Computed values

At the r²SCAN+rVV10 level, W3MoTe2Se6 (space group P-6m2) shows a heat capacity at 50 K and constant volume of 73 J/(mol K), a heat capacity at 100 K and constant volume of 176 J/(mol K), a heat capacity at 200 K and constant volume of 257 J/(mol K), a heat capacity at 298 K and constant volume of 278 J/(mol K), a heat capacity at 600 K and constant volume of 294 J/(mol K) and a heat capacity at 1000 K and constant volume of 298 J/(mol K).